Simulation summary

Y2ScS3 [P-3m1] | DFT (r2SCAN) | Y 4d PDOS at EF (states/eV/Y atom): 0.70 | Sc 3d PDOS at EF (states/eV/Sc atom): 1.01 | S 3p PDOS at EF (states/eV/S atom): 0.072
TiRuRhSn [F-43m] | DFT (r2SCAN) | D(EF): 0.47 per eV per atom
LuIr4Au [F-43m], constrained to the LuNi4Au lattice | DFT-PBEsol | lowest optical phonon frequency at Γ (imaginary shown as negative): -103.9 cm^-1
orthorhombic Bi2Se3 [Pnma], Pb replacing Bi, Wyckoff 4c, x = 0.01, y = 0.25, z = 0.17, in the chemical potential limit that most favors the defect | r²SCAN+rVV10 with HSE06 band edges | E_form (EF at midgap): 0.34 eV
Ba2CaPuO6 [C2/m] | r²SCAN+U | computed Eg: 1.34 eV
CdV2Se4 [C2/m] | DFT (r2SCAN) | enthalpy of formation: -0.73 eV atom⁻¹
Fe8S4TeSe3 [I4mm], ε_[100] = +3.6%, uniaxial | r²SCAN+D3(BJ) | unit-cell parameter c: 10.52 Å | ρ_calc: 5.568 g/cc | mean nearest-neighbour (NN) spacing: 2.178 Å | smallest first-neighbour distance of iron: 2.115 Å | maximum distance from Fe to its first-shell neighbors: 2.619 Å | strain averaged over the two transverse directions: -1.423 %
SmCr4Al8 [I4/mmm] | DFT (r2SCAN) (remark: 4f moments left out) | maximum atomic magnetic moment μ_max: 2.94 Bohr magnetons | magnetization: 0.00 T | Fermi-level spin polarization magnitude: 0.00 % | energetic preference for ferromagnetism over the lowest-lying alternative ordering: -408 meV per magnetic atom
K3Tl3SnBr8 [R-3m] | r²SCAN+rVV10 | VB1–VB2 splitting: 0.37 eV
CaMn(PO4)2 [C2/m] | r²SCAN+U | enthalpy of formation: -2.59 eV atom⁻¹
AuScTe2 [P-421m] | r²SCAN+rVV10 and r²SCAN | second-order elastic constant C11: 81.6 GPa | second-order elastic constant C12: 44.6 GPa | second-order elastic constant C13: 48.2 GPa | second-order elastic constant C33: 79.6 GPa | second-order elastic constant C44: 30.2 GPa | second-order elastic constant C66: 47.4 GPa
L12 Ni3Pt [Pm-3m], dilute Hf solute | DFT (r2SCAN) (remark: it replaces Ni; with a chemical potential of -0.05 eV for the replaced atom) | solution energy relative to the elemental solute: -1.82 eV
CaBi2TiO6 [R3] | DFT-PBEsol | cell volume per atom: 13.8 Å3/atom
SrTiSi3O9 [P-6c2] | DFT (r2SCAN) | enthalpy of formation: -3.18 eV atom⁻¹
NbPd3 [Pmmn] | DFT (LDA) (remark: doubtful: it includes the strain energy of another functional's geometry) | enthalpy of formation: -0.46 eV atom⁻¹
CuO [P42/mmc] | r²SCAN+D4 | density of states within about 0.4 eV of the Fermi energy: 0.567 states/eV per atom
Ca2La2Y [P-3m1] | DFT (r2SCAN) | shortest La–Y bond length: 3.69 Å | smallest calcium–calcium separation d_min: 3.80 Å
Sc3Ti5N8 [R-3m] | DFT (r2SCAN) | G: 195 GPa | tensile modulus: 469 GPa | transverse contraction ratio: 0.20 | ρ_calc: 5.01 g/cc | bulk modulus of elasticity: 264 GPa | universal anisotropy index (5G_V/GR + KV/KR − 6): 0.01
RbAgCdBr4 [P21/m] | r²SCAN+SOC | valence-band spin splitting: 0.00 meV | valence-band spin-splitting strength αv: 0.00 eV Å | conduction-electron spin splitting: 0.00 meV | linear spin-splitting coefficient of the conduction band: 0.00 eV Å
MgLaAg2(10-10) slab [P63/mmc], d_slab = 12.5 Å | DFT-PBEsol | density of states within about 0.2 eV of the Fermi energy: 0.900 states/eV per atom
La2Pd2Zn3 [C2/m] | DFT (r2SCAN) | Im ε_inter at ħω = 0.5 eV: 62 | Im ε_inter at ħω = 0.75 eV: 49 | Im ε_inter at ħω = 1 eV: 38 | Im ε_inter at ħω = 1.25 eV: 32 | Im ε_inter at ħω = 1.5 eV: 26 | Im ε_inter at ħω = 2 eV: 18
Sc3ZrO [P4/mmm] | DFT (r2SCAN) | Im ε_inter at ħω = 3 eV: 9.6 | Im ε_inter at ħω = 5 eV: 5.5
CrCl2F [Immm] | r²SCAN+U+rVV10 | cell volume per atom: 18.8 Å3/atom
ScHf2Rh5 [Pbam] | DFT (r2SCAN) | EFG Vzz (Sc): -1.42 ×10²¹ V/m² | (Vxx − Vyy)/Vzz at the Sc site: 0.54 | magnitude of CQ(Sc): 7.55 MHz | highest nuclear quadrupole resonance frequency of scandium: 1.57 MHz | EFG Vzz (Hf): -2.42 ×10²¹ V/m² | (Vxx − Vyy)/Vzz at the Hf site: 0.59
Ca-ended CaSnO3(010) covered by Re(0001) | r²SCAN+rVV10 (remark: this method failed a lab check: a work of adhesion's change between two substrates) | work of separation (WoS): 1.22 J m-2 | Wad (capped at 2γ_metal): 1.22 J m-2 | contact angle (CA): 128 degrees
Sc3RuPt2, film, in (10-10) orientation,, ~12 Å thick ({211} of the parent cubic lattice), outermost Pt replaced by Cu | hybrid DFT (HSE06) | workfunction: 3.37 eV
LaYO2Se [P21/m] | DFT (r2SCAN) | second-order elastic constant C46: -9.1 GPa
YBO2Se [Cmc21] | DFT (r2SCAN) | incompressibility: 57 GPa
C16H13FN2O6 [P21] | hybrid DFT (HSE06) | computed min. direct gap: 4.54 eV | computed energy gap including spin-orbit interaction: 4.54 eV
Fe74Zr17C9 glass (at.%) | DFT (r2SCAN) (remark: a learned potential made the glass) | volumetric mass density: 7.264 g/cc | formation energy E_f: 0.072 eV atom⁻¹
KUH2Cl8 [P-1] | r²SCAN+rVV10 | E_hull: 19 meV per atom | cohesive energy: 3.45 eV atom⁻¹ | ρ_calc: 2.83 g/cc | formation energy per atom including spin-orbit coupling: -1.618 eV atom⁻¹
NbV4Cr5 [P4/mmm] | DFT (r2SCAN) | enthalpy of formation: 0.07 eV atom⁻¹